* Ti₃Si (space group I4/mmm, #139), with the lattice vectors of Ti₃Ge: BEEF-vdW min. optical phonon freq. at Γ (imag. as negative) 171.1 cm-1
* γ-InSe (space group R3m), +2.25% shear strain between [1-100] and [11-20]: vdW-DF2 min. optical phonon freq. at Γ (imag. as negative) 35.89 cm-1
* spinel CdAl₂O₄ (space group Fd3̄m, #227): DFT (r2SCAN) min. optical phonon freq. at Γ (imag. as negative) 140.8 cm-1, one-third of the trace of the high-frequency dielectric tensor 3.441, n_∞ (orientational average) 1.855, double refraction (n_e − n_o) 0.000
* Mg₂Zn₂S₃Se (space group P3m1, #156), uniaxial strain ε = -1% along [112̄0]: DFT (r2SCAN) min. optical phonon freq. at Γ (imag. as negative) 42.83 cm-1, one-third of the trace of the high-frequency dielectric tensor 4.737, n_∞ (orientational average) 2.176
* ScSiTe₃ (space group P3̄1m, #162): DFT-LDA min. optical phonon freq. at Γ (imag. as negative) 58.99 cm-1
* HfMo₃Ga₂C₂ (space group P3m1, #156): DFT (PBEsol) min. optical phonon freq. at Γ (imag. as negative) 75.40 cm-1, phonon-limited basal-plane resistivity at 300 K 26.83 μΩ·cm, c-axis resistivity due to electron-phonon scattering at 300 K 274.0 μΩ·cm, λ_ep 0.590, electron mean free path at 300 K 3.692 nm
* alpha-oxygen (O), external pressure of 4.5 GPa: rVV10 min. optical phonon freq. at Γ (imag. as negative) 51.81 cm-1
* GeSi3 (space group P2/m): DFT (PBEsol) min. optical phonon freq. at Γ (imag. as negative) 78.23 cm-1, average lattice thermal conductivity at 300 K 52.38 W/m·K, mean κ_lat of the monoisotopic crystal at T = 300 K 58.10 W/m·K; vs measured: Si0.75Ge0.25 (alloy, amorphous): thermal conductivity = 0.76 W/(m K) (298 K, cross-plane, sputtered film)
* Ba₂CuZnGa₂ (space group P6̄m2, #187): DFT (PBEsol) min. optical phonon freq. at Γ (imag. as negative) 47.37 cm-1, phonon-limited basal-plane resistivity at 300 K 70.54 μΩ·cm, λ_ep 0.998, electron mean free path at 300 K 2.035 nm
* Ba₂N₂F (space group C2/c, #15): DFT (r2SCAN) min. optical phonon freq. at Γ (imag. as negative) 66.41 cm-1
* TiMo₂Si₂C₅ (space group R3m, #160), (0001)-plane biaxial strain: -2%: PET-OMAD-S (machine-learned potential) min. optical phonon freq. at Γ (imag. as negative) 58.92 cm-1
* Ba₂Ag (space group P3̄m1, #164): DFT (r2SCAN) min. optical phonon freq. at Γ (imag. as negative) 52.34 cm-1, phonon-limited basal-plane resistivity at 300 K 56.60 μΩ·cm, c-axis resistivity due to electron-phonon scattering at 300 K 47.13 μΩ·cm, λ_ep 0.405, electron mean free path at 300 K 5.084 nm
* NbMoS3Se (space group P3m1), +1.5% uniaxial strain along [11-20], other dimensions held: rVV10 min. optical phonon freq. at Γ (imag. as negative) 22.24 cm-1
* rhombohedral Al4C3 (space group R-3m), -1.2% uniaxial strain along [11-20]: DFT (r2SCAN) min. optical phonon freq. at Γ (imag. as negative) 178.3 cm-1, average lattice thermal conductivity at 300 K 29.48 W/m·K, lattice thermal conductivity perpendicular to the c axis at 300 K 30.60 W/m·K, κ_ph ∥ c at 300 K 27.25 W/m·K, mean κ_lat of the monoisotopic crystal at T = 300 K 29.54 W/m·K
* A15 Nb₃Rh, (111)-plane biaxial strain: -2%: DFT (PBEsol) min. optical phonon freq. at Γ (imag. as negative) 105.8 cm-1
* Ag₂HgZrS₂TeSe (space group P1, #1): DFT (r2SCAN) min. optical phonon freq. at Γ (imag. as negative) 18.78 cm-1